HSE06+D3 predicts that In2SiPo (I-42d) has a volume of the unit cell (Z = 4) of 507.5 Å³.